Computed values

r2SCAN gives Fe$_{2}$CrVO$_{6}$ [R3] a volume of the unit cell (hexagonal axes, 30 atoms) of 297.9 Å³.
HSE06 predicts that K2ZnGeS4 [I-42m] has a volume of the unit cell (16 atoms) of 381.0 Å³ and a volume per atom of 23.81 Å³.
PET-OMat-S (machine-learned potential) predicts that Mn$_{3}$Zn$_{2}$In [P4/mmm] has a volume of the unit cell (6 atoms) of 89.12 Å³.
PW91 predicts that wurtzite ZnSe [P6$_{3}$mc] has a volume of the unit cell of 93.52 Å³ and a number of atoms in the cell of 4.
SOGGA11 gives CuAgSn [R-3m] a volume of the unit cell (hexagonal axes, Z = 6) of 370.3 Å³ and a volume per atom of 20.57 Å³.
r2SCAN gives Ba$_{6}$PdAgAu$_{2}$ [R3] a volume of the unit cell (hexagonal axes) of 1315 Å³, a number of atoms in the cell of 30 and a volume per atom of 43.84 Å³.
r2SCAN gives CsBaPO$_{4}$ [Pnma] a volume of the unit cell (28 atoms) of 487.2 Å³ and a volume per atom of 17.40 Å³.
MACE-MPA-0 (machine-learned potential) gives Au$_{4}$PbSnP$_{4}$ [Amm2] a volume of the unit cell of 428.6 Å³ and a number of atoms in the cell of 20.
PET-OMat-S (machine-learned potential) gives Si$_{3}$Sb$_{4}$ [P-43m] a volume of the unit cell (7 atoms) of 200.5 Å³ and a volume per atom of 28.64 Å³.
CHGNet 0.3.0+D3(BJ) (machine-learned potential) predicts that rhombohedral BaTiO$_{3}$ [R3m] has a volume of the unit cell (hexagonal axes) of 196.8 Å³, a number of formula units Z of 3 and a volume per atom of 13.12 Å³.
MACE-MPA-0 (machine-learned potential) predicts that MgCu$_{4}$O$_{5}$ [I-4] has a volume of the unit cell of 235.8 Å³, a number of atoms in the cell of 20 and a volume per atom of 11.79 Å³.
r2SCAN+rVV10 gives SrRhCuGe$_{2}$ [I-4m2] a volume of the unit cell of 186.6 Å³ and a number of formula units Z of 2.
r2SCAN+U+rVV10 predicts that NiSO4 [Cmcm] has a volume of the unit cell (Z = 4) of 252.7 Å³.
r2SCAN gives Sr2HoRuO6 [P21/c] a volume of the unit cell (20 atoms) of 271.8 Å³ and a volume per atom of 13.59 Å³.
PET-OMat-S (machine-learned potential) predicts that TiAgNiGa [F-43m] has a volume of the unit cell of 236.0 Å³ and a number of formula units Z of 4.
r2SCAN gives NiSiC [F-43m] a volume of the unit cell of 126.2 Å³ and a number of atoms in the cell of 12.
PBEsol gives Ga3PAs2 [Imm2] a volume of the unit cell (12 atoms) of 261.2 Å³ and a volume per atom of 21.76 Å³.
PBEsol gives MgAu$_{2}$RhO$_{4}$ [P2/m] a volume of the unit cell (8 atoms) of 97.04 Å³.
PBEsol predicts that LaNbO4 [I41/a] has a volume of the unit cell of 331.6 Å³, a number of atoms in the cell of 24 and a volume per atom of 13.82 Å³.
r2SCAN gives Al2B3O6N [R3m] a volume of the unit cell (hexagonal axes) of 304.2 Å³ and a number of formula units Z of 3.
PBEsol gives LaPdCuLi [R3m] a volume of the unit cell (hexagonal axes) of 232.8 Å³, a number of formula units Z of 3 and a volume per atom of 19.40 Å³.
revPBE gives Mg2Zn [P-6m2] a volume of the unit cell (Z = 2) of 120.3 Å³.
HSE06 gives CaZnSi [F-43m] a volume of the unit cell (Z = 4) of 255.1 Å³.
PBEsol predicts that MgNiO$_{3}$ [Pnma] has a volume of the unit cell of 175.9 Å³ and a number of atoms in the cell of 20.